Computed values

- hexagonal Ni2Mo3O8 (space group #186): DFT (PBE) unit cell volume (26 atoms) 287.8 Å³
- BiO2 (space group Fm-3m): DFT (PBE) unit cell volume 168.1 Å³, number of atoms in the cell 12
- cubic Rb2HgSe (space group #225): r2SCAN+rVV10 cell volume V 542.9 Å³, number of atoms in the cell 16
- hexagonal InVSe2 (space group #187): SOGGA unit cell volume (Z = 1) 81.44 Å³
- ZnSnO3 (space group R32): rigid-ion Morse (force field) conventional cell volume (hexagonal axes) 334.3 Å³, number of atoms in the cell 30
- tetragonal RuIr3 (space group #139): r2SCAN meta-GGA conventional cell volume 112.2 Å³, number of atoms in the cell 8
- tetragonal WS2O (space group #123): r2SCAN meta-GGA unit cell volume (Z = 1) 83.22 Å³
- PbS2O6 (space group R-3): r2SCAN+rVV10 unit-cell volume (hexagonal axes) 428.2 Å³, number of formula units Z 3
- orthorhombic Y2UN3 (space group #71): r2SCAN meta-GGA volume of the conventional unit cell (12 atoms) 175.9 Å³
- orthorhombic Zr3Ni4Ge2Si2 (space group #71): PET-OMat-S (machine-learned potential) conventional cell volume (22 atoms) 324.5 Å³
- wurtzite GaP (space group #186): r2SCAN meta-GGA unit cell volume (Z = 2) 80.99 Å³
- orthorhombic ScPtAs (space group #62): r2SCAN+rVV10 conventional cell volume 202.6 Å³, number of atoms in the cell 12
- orthorhombic NaFeO3 (space group #63): r2SCAN meta-GGA volume of the unit cell (Z = 4) 195.4 Å³, volume per atom 9.770 Å³
- KBiS2 (space group R-3m): SevenNet-l3i5 (machine-learned potential) unit-cell volume (hexagonal axes, Z = 3) 334.7 Å³
- rhombohedral PbTlSeBr (space group #160): r2SCAN+rVV10 unit cell volume (hexagonal axes, Z = 3) 388.8 Å³
- cubic RhPt (space group #221): HSE06 hybrid DFT unit cell volume 29.24 Å³, number of atoms in the cell 2, volume per atom 14.62 Å³